DFT results

1. ZnSc2O [R3m]: hybrid DFT (HSE06) lowest optical phonon frequency at Γ (imaginary shown as negative) 112.8 cm⁻¹
2. Ga2AlP3 [P3m1]: DFT (r2SCAN) lattice parameter along the a axis 3.859 angstrom, lattice parameter c 9.450 angstrom, density ρ 3.533 g/cc, ⟨dNN⟩ 2.361 angstrom, smallest first-neighbour distance of aluminum 2.362 angstrom, longest Al–neighbour distance in the first coordination sphere 2.366 angstrom
3. Y6Bi3SbSe2 [#12]: r2SCAN+rVV10 DOS(EF) 0.31 per eV per atom
4. AgInTeSe [#160]: r2SCAN+rVV10 K/G 5.72, longitudinal wave velocity 3.18 km s⁻¹, speed of sound (transverse waves) 1.20 km s⁻¹, vm 1.36 km s⁻¹, ΘD 129 K, κL,min 0.32 W m⁻¹ K⁻¹
5. (10-12) AlSnAsO6 surface [#149]: DFT (r2SCAN) (remark: may be polar) surface energy γ 1.67 J m-2
6. CaCo2B2 [#139]: DFT (r2SCAN) volume per atom 12.3 Å^3/atom
7. Zr5Pd [#123]: DFT (r2SCAN) mean atoms-in-molecules (AIM) basin volume for Zr 21.2 Å³, mean atoms-in-molecules (AIM) basin volume for Pd 23.1 Å³
8. Sr2MnSnO6 [Fm-3m]: r2SCAN+U shifted to the HSE06 gap linear absorption coefficient (direct transitions, 589 nm) 0.00 per μm, photovoltaic efficiency limit of a 0.5 μm film from direct optical transitions 3.0 %